[SevenNet-0 (machine-learned potential)] cubic Pb₃InO (space group Pm-3m): unit-cell volume = 136.8 Å³, number of formula units Z = 1
[DFT-PBEsol] monoclinic MgZn₃O₄ (space group Cm): unit-cell volume = 189.0 Å³, number of formula units Z = 2